Simulation summary

1. ZrPt2S6 (C2/m), -0.5% uniaxial strain along [010]: HSE06+D3 maximum first-shell bond length around sulfur 2.564 Å, avg. transverse strain ε_T 0.141 %